Simulation summary

Calculations on Sb₂Ga₂S₅Se [No. 5] with r²SCAN yield a formation energy of -0.46 eV/atom.
Calculations on Ni₃Sn₂Sb [No. 63] with SCAN (remark: doubtful: it includes the strain energy of another functional's geometry) yield a formation energy of -0.29 eV/atom.
Calculations on CaSrMgMoO₆ [No. 216] with HSE06 yield a formation energy of -2.62 eV/atom.
Calculations on La₅Si₃ [No. 140] with revPBE yield a formation energy of -0.59 eV/atom.
With r²SCAN, we obtain for HfMnZn₂ [No. 156] a formation energy of -0.23 eV/atom.
Calculations on Hf₃TiGa₄Sb₄ [No. 107] with r²SCAN yield a formation energy of -0.36 eV/atom.
With r2SCAN+rVV10, we obtain for CuInAlTe₄ [No. 11] a formation energy of -0.35 eV/atom.
With r²SCAN, we obtain for Li2MnTi2S6 [C2/m] a formation energy of -1.45 eV/atom.